| formula | symmetry | theory | ε1 at 633 nm | imaginary permittivity ε″ at 633 nm |
|---|---|---|---|---|
| Ir3PdGa4 | P4/mmm | r2SCAN | -1.5 | 13 |
| monoclinic Sc₆Pt₅Ga | P2/m, #10 | r2SCAN | -5.4 | 8.2 |
| hexagonal Pr₇Ni₃ | P6₃mc, #186 | r2SCAN | -4.6 | 23 |
| tetragonal Hf₂Rh₄Pt₂B | I4/mmm, #139 | r2SCAN | 8.1 | 22 |